{"compound": "Ag₄Zn₅Ga₂ intermetallic", "space_group": "P2/m, No. 10", "method": "r²SCAN", "mean Bader basin volume (Ag) [Å³]": 17.8, "mean Bader basin volume (Zn) [Å³]": 14.2, "mean Bader basin volume (Ga) [Å³]": 16.1}
{"compound": "zirconium manganese silicide (ZrMn₄Si₂)", "space_group": "P4₂/mnm, No. 136", "method": "r²SCAN", "mean Bader basin volume (Zr) [Å³]": 14.4, "mean Bader basin volume (Mn) [Å³]": 12.4, "mean Bader basin volume (Si) [Å³]": 17.6}
{"compound": "potassium beryllium vanadium selenide (K₂BeVSe₄)", "space_group": "Fddd, No. 70", "method": "r2SCAN+rVV10", "mean Bader basin volume (K) [Å³]": 22.3, "mean Bader basin volume (Be) [Å³]": 2.3, "mean Bader basin volume (V) [Å³]": 11.3, "mean Bader basin volume (Se) [Å³]": 39.1}
{"compound": "bismuth magnesium platinum oxide (Bi₂MgPtO₆)", "space_group": "P2₁/c, No. 14", "method": "r²SCAN", "mean Bader basin volume (Bi) [Å³]": 17.4, "mean Bader basin volume (Mg) [Å³]": 4.7, "mean Bader basin volume (Pt) [Å³]": 12.2, "mean Bader basin volume (O) [Å³]": 12.3}
{"compound": "hafnium zirconium antimonide (Hf₂ZrSb)", "space_group": "Cmcm, No. 63", "method": "r²SCAN", "mean Bader basin volume (Hf) [Å³]": 21.3, "mean Bader basin volume (Zr) [Å³]": 18.6, "mean Bader basin volume (Sb) [Å³]": 28.7}
{"compound": "C₁₄H₁₈Br₄GeN₂", "space_group": "Cmce, No. 64", "method": "r2SCAN+rVV10", "mean Bader basin volume (N) [Å³]": 12.4, "mean Bader basin volume (H) [Å³]": 6.2, "mean Bader basin volume (Ge) [Å³]": 9.9, "mean Bader basin volume (C) [Å³]": 10.1, "mean Bader basin volume (Br) [Å³]": 35.9}
{"compound": "AlB2-type MnB₂", "method": "r²SCAN", "mean Bader basin volume (Mn) [Å³]": 8.4, "mean Bader basin volume (B) [Å³]": 7.6}
{"compound": "C₁₃H₂₃N₃O₃", "space_group": "P1, No. 1", "method": "r2SCAN+rVV10", "mean Bader basin volume (C) [Å³]": 7.6, "mean Bader basin volume (H) [Å³]": 6.2, "mean Bader basin volume (O) [Å³]": 17.2, "mean Bader basin volume (N) [Å³]": 13.1}